Calculated properties

inverse spinel Fe2TiO4 (Imma) by optB88-vdW -> spin moment at the Fe site 3.17 μB [expt.: Fe2TiO4 (phase not stated): ordered moment = 4.2 μB (for Fe, 4.2 K)]